Compound	Symmetry	System	Theory	Layer thickness d (OD = 3, λ = 193 nm) [nm]	n (film, λ = 193 nm)	Film k at 193 nm
ScTiN2	R-3m	gap: HSE06	PBEsol, with independent particles	52	2.33	1.99